Simulation summary

## ordered Zr$_{0.5}$Ti$_{0.5}$O$_{2}$ [P2/c], aluminum substitutional on titanium (Al$_\text{Ti}$)
r2SCAN with HSE06 band edges results
E$_{ZPL}$ (electron capture, initial charge 0): 3.75 eV
d$_{FC}$ (electron capture, initial charge state 0): 1.09 eV
average phonon energy for electron capture in charge state 0: 57 meV
lower-bound Huang-Rhys factor for capture of an electron by the defect with charge 0: 19.1
emission peak energy for radiative electron capture in charge state 0: 2.66 eV

## NaSn$_{2}$(PO$_{4}$)$_{3}$ [R$\bar{3}$c], aluminum substitutional on tin (Al$_\text{Sn}$)
r2SCAN with HSE06 band edges results
remark: further charges may be stable
E$_{ZPL}$ (electron capture, initial charge 0): 3.61 eV
d$_{FC}$ (electron capture, initial charge state 0): 1.49 eV
average phonon energy for electron capture in charge state 0: 88 meV
lower-bound Huang-Rhys factor for capture of an electron by the defect with charge 0: 16.8
classical ΔE$_{b}$ for nonradiative electron capture at charge 0: 0.76 eV
emission peak energy for radiative electron capture in charge state 0: 2.12 eV

## Ca$_{4}$Si$_{2}$O$_{7}$F$_{2}$ [P2$_{1}$/c], chlorine substitutional on oxygen (Cl$_\text{O}$), 4e site (0.3, 0.54, 0.84)
r2SCAN with HSE06 band edges results
ZPL (h⁺ capture at q = -1): 4.87 eV
d$_{FC}$ (hole capture, initial charge state -1): 1.64 eV
avg. phonon energy (h⁺ capture at q = -1): 62 meV
lower bound on the HR factor for hole capture at charge -1: 26.3
classical hole capture barrier (q = -1): 1.58 eV
photoluminescence peak energy for radiative recombination of a valence-band hole with the defect in charge state -1: 3.22 eV

## α-quartz silicon dioxide, arsenic substitutional on oxygen (As$_\text{O}$)
HSE06 results
remark: further charges may be stable
ZPL (h⁺ capture at q = -1): 5.13 eV
d$_{FC}$ (hole capture, initial charge state -1): 1.04 eV
avg. phonon energy (h⁺ capture at q = -1): 86 meV
lower bound on the HR factor for hole capture at charge -1: 12.0
classical hole capture barrier (q = -1): 4.02 eV
photoluminescence peak energy for radiative recombination of a valence-band hole with the defect in charge state -1: 4.09 eV

## Rb$_{2}$Cd(SeO$_{3}$)$_{2}$ [R$\bar{3}$m], vacant oxygen site (Va$_\text{O}$)
r2SCAN with HSE06 band edges results
E$_{ZPL}$ (electron capture, initial charge +1): 3.16 eV
d$_{FC}$ (electron capture, initial charge state +1): 0.93 eV
average phonon energy for electron capture in charge state +1: 67 meV
classical ΔE$_{b}$ for nonradiative electron capture at charge +1: 1.34 eV
emission peak energy for radiative electron capture in charge state +1: 2.23 eV
spectral width of the emission at room temperature (e⁻ capture, initial q = +1): 0.63 eV

## CsNaTiO$_{3}$ [Cmcm], vacant oxygen site (Va$_\text{O}$), 8e site (0.29, 0, 0)
r2SCAN with HSE06 band edges results
remark: further charges may be stable
ZPL (h⁺ capture at q = +1): 3.05 eV
d$_{FC}$ (hole capture, initial charge state +1): 1.36 eV
avg. phonon energy (h⁺ capture at q = +1): 50 meV
lower bound on the HR factor for hole capture at charge +1: 27.2
classical hole capture barrier (q = +1): 0.52 eV
photoluminescence peak energy for radiative recombination of a valence-band hole with the defect in charge state +1: 1.69 eV

## β-beryllia, gallium substitutional on beryllium (Ga$_\text{Be}$)
r2SCAN with HSE06 band edges results
ZPL (h⁺ capture at q = -1): 6.45 eV
d$_{FC}$ (hole capture, initial charge state -1): 2.03 eV
avg. phonon energy (h⁺ capture at q = -1): 79 meV
lower bound on the HR factor for hole capture at charge -1: 25.7
classical hole capture barrier (q = -1): 2.39 eV
photoluminescence peak energy for radiative recombination of a valence-band hole with the defect in charge state -1: 4.41 eV

## H-type La2Si2O7 [P-1], La vacancy, site 2i at 0.24 0.72 0.35
r2SCAN with HSE06 band edges results
remark: further charges may be stable
E$_{ZPL}$ (electron capture, initial charge -2): 4.74 eV
average phonon energy for electron capture in charge state -2: 66 meV
emission peak energy for radiative electron capture in charge state -2: 3.36 eV

## strontium metasilicate (SrSiO$_{3}$) [Pm$\bar{3}$m], vacant silicon site (Va$_\text{Si}$)
r2SCAN with HSE06 band edges results
E$_{ZPL}$ (electron capture, initial charge -3): 2.72 eV
d$_{FC}$ (electron capture, initial charge state -3): 0.96 eV
average phonon energy for electron capture in charge state -3: 73 meV
lower-bound Huang-Rhys factor for capture of an electron by the defect with charge -3: 13.0
classical ΔE$_{b}$ for nonradiative electron capture at charge -3: 0.82 eV
emission peak energy for radiative electron capture in charge state -3: 1.77 eV

## RbDyO2 [R-3m], Mg on Dy's site
r2SCAN with HSE06 band edges results
E$_{ZPL}$ (electron capture, initial charge 0): 3.89 eV
d$_{FC}$ (electron capture, initial charge state 0): 1.26 eV
average phonon energy for electron capture in charge state 0: 44 meV
lower-bound Huang-Rhys factor for capture of an electron by the defect with charge 0: 28.4
classical ΔE$_{b}$ for nonradiative electron capture at charge 0: 1.38 eV
emission peak energy for radiative electron capture in charge state 0: 2.64 eV

## gallium(III) phosphide (GaP), phosphorus self-interstitial (P$_\text{i}$)
r2SCAN with HSE06 band edges results
ZPL (h⁺ capture at q = -1): 1.34 eV
d$_{FC}$ (hole capture, initial charge state -1): 0.29 eV
avg. phonon energy (h⁺ capture at q = -1): 30 meV
lower bound on the HR factor for hole capture at charge -1: 9.9
classical hole capture barrier (q = -1): 0.93 eV
photoluminescence peak energy for radiative recombination of a valence-band hole with the defect in charge state -1: 1.04 eV

## chalcopyrite InGaP2 [I-42d], P vacancy
r2SCAN with HSE06 band edges results
ZPL (h⁺ capture at q = 0): 1.31 eV
d$_{FC}$ (hole capture, initial charge state 0): 0.41 eV
avg. phonon energy (h⁺ capture at q = 0): 17 meV
lower bound on the HR factor for hole capture at charge 0: 23.8
classical hole capture barrier (q = 0): 0.48 eV
photoluminescence peak energy for radiative recombination of a valence-band hole with the defect in charge state 0: 0.89 eV

## BaMg$_{2}$P$_{2}$ [P$\bar{3}$m1], phosphorus self-interstitial (P$_\text{i}$)
r2SCAN+rVV10 with HSE06 band edges results
remark: further charges may be stable
ZPL (h⁺ capture at q = -1): 1.03 eV
d$_{FC}$ (hole capture, initial charge state -1): 0.29 eV
avg. phonon energy (h⁺ capture at q = -1): 34 meV
classical hole capture barrier (q = -1): 0.47 eV
photoluminescence peak energy for radiative recombination of a valence-band hole with the defect in charge state -1: 0.74 eV
emission linewidth at room temperature for hole capture by the -1 charge state: 0.31 eV

## ordered Mg$_{0.125}$Zn$_{0.875}$Se [F$\bar{4}$3m], vacant selenium site (Va$_\text{Se}$), 16e site (0.63, 0.63, 0.63)
r2SCAN with HSE06 band edges results
remark: further charges may be stable
E$_{ZPL}$ (electron capture, initial charge +1): 1.37 eV
d$_{FC}$ (electron capture, initial charge state +1): 1.19 eV
average phonon energy for electron capture in charge state +1: 9 meV
lower-bound Huang-Rhys factor for capture of an electron by the defect with charge +1: 126.5
classical ΔE$_{b}$ for nonradiative electron capture at charge +1: 0.01 eV

## RbHfF5 [Cmce], Sc on Hf's site
r2SCAN with HSE06 band edges results
E$_{ZPL}$ (electron capture, initial charge 0): 7.36 eV
d$_{FC}$ (electron capture, initial charge state 0): 2.61 eV
average phonon energy for electron capture in charge state 0: 47 meV
lower-bound Huang-Rhys factor for capture of an electron by the defect with charge 0: 55.8
classical ΔE$_{b}$ for nonradiative electron capture at charge 0: 2.15 eV
emission peak energy for radiative electron capture in charge state 0: 4.74 eV

## beta-Zn2P2O7 [C2/m], Al on Zn's site
r2SCAN with HSE06 band edges results
remark: further charges may be stable
ZPL (h⁺ capture at q = 0): 5.39 eV
d$_{FC}$ (hole capture, initial charge state 0): 1.67 eV
avg. phonon energy (h⁺ capture at q = 0): 64 meV
lower bound on the HR factor for hole capture at charge 0: 26.3
classical hole capture barrier (q = 0): 2.06 eV
photoluminescence peak energy for radiative recombination of a valence-band hole with the defect in charge state 0: 3.71 eV

## CdBeTe$_{2}$ [I$\bar{4}$2d], tellurium self-interstitial (Te$_\text{i}$)
r2SCAN+rVV10 with HSE06 band edges results
E$_{ZPL}$ (electron capture, initial charge +1): 2.34 eV
d$_{FC}$ (electron capture, initial charge state +1): 0.16 eV
average phonon energy for electron capture in charge state +1: 28 meV
lower-bound Huang-Rhys factor for capture of an electron by the defect with charge +1: 5.7
classical ΔE$_{b}$ for nonradiative electron capture at charge +1: 7.48 eV
emission peak energy for radiative electron capture in charge state +1: 2.18 eV

## Sr$_{3}$Ga$_{2}$P$_{4}$ [C2/c], neodymium substitutional on strontium (Nd$_\text{Sr}$), 4e site (0, 0.1, 0.25)
r2SCAN with HSE06 band edges results
remark: further charges may be stable
ZPL (h⁺ capture at q = 0): 1.49 eV
d$_{FC}$ (hole capture, initial charge state 0): 0.14 eV
photoluminescence peak energy for radiative recombination of a valence-band hole with the defect in charge state 0: 1.35 eV
emission linewidth at room temperature for hole capture by the 0 charge state: 0.20 eV

## ordered MgBr$_{0.5}$Cl$_{1.5}$ [R$\bar{3}$m], scandium substitutional on magnesium (Sc$_\text{Mg}$), 9e site (0.5, 0, 0)
r2SCAN+rVV10 with HSE06 band edges results
ZPL (h⁺ capture at q = 0): 4.28 eV
avg. phonon energy (h⁺ capture at q = 0): 31 meV
photoluminescence peak energy for radiative recombination of a valence-band hole with the defect in charge state 0: 3.48 eV

## bismuth indate (BiInO$_{3}$) [Pna2$_{1}$], tin substitutional on bismuth (Sn$_\text{Bi}$)
r2SCAN with HSE06 band edges results
ZPL (h⁺ capture at q = -1): 2.15 eV
d$_{FC}$ (hole capture, initial charge state -1): 1.00 eV
avg. phonon energy (h⁺ capture at q = -1): 45 meV
lower bound on the HR factor for hole capture at charge -1: 22.2
classical hole capture barrier (q = -1): 0.33 eV
photoluminescence peak energy for radiative recombination of a valence-band hole with the defect in charge state -1: 1.15 eV

## gamma-TeO2 [P212121], Sn on Te's site
r2SCAN with HSE06 band edges results
remark: further charges may be stable
ZPL (h⁺ capture at q = -1): 2.13 eV
d$_{FC}$ (hole capture, initial charge state -1): 1.19 eV
avg. phonon energy (h⁺ capture at q = -1): 40 meV
classical hole capture barrier (q = -1): 0.19 eV
photoluminescence peak energy for radiative recombination of a valence-band hole with the defect in charge state -1: 0.95 eV
emission linewidth at room temperature for hole capture by the -1 charge state: 0.64 eV

## double perovskite Sr$_{2}$YSbO$_{6}$, fluorine substitutional on oxygen (F$_\text{O}$), 4e site (0.19, 0.02, 0.27)
r2SCAN with HSE06 band edges results
ZPL (h⁺ capture at q = -1): 4.02 eV
d$_{FC}$ (hole capture, initial charge state -1): 1.39 eV
avg. phonon energy (h⁺ capture at q = -1): 60 meV
lower bound on the HR factor for hole capture at charge -1: 23.1
classical hole capture barrier (q = -1): 1.23 eV
photoluminescence peak energy for radiative recombination of a valence-band hole with the defect in charge state -1: 2.62 eV

## BiIn$_{3}$S$_{4}$ [Cc], sulfur-on-indium antisite (S$_\text{In}$), 4a site at (0.03, 0.39, 0.78)
r2SCAN+rVV10 with HSE06 band edges results
remark: further charges may be stable
ZPL (h⁺ capture at q = +2): 0.63 eV

## Bi$_{6}$Ti$_{3}$TeO$_{18}$ [P1], titanium-on-tellurium antisite (Ti$_\text{Te}$)
r2SCAN with HSE06 band edges results
remark: further charges may be stable
E$_{ZPL}$ (electron capture, initial charge +1): 2.90 eV
d$_{FC}$ (electron capture, initial charge state +1): 0.66 eV
average phonon energy for electron capture in charge state +1: 72 meV
lower-bound Huang-Rhys factor for capture of an electron by the defect with charge +1: 9.1
classical ΔE$_{b}$ for nonradiative electron capture at charge +1: 1.91 eV
emission peak energy for radiative electron capture in charge state +1: 2.24 eV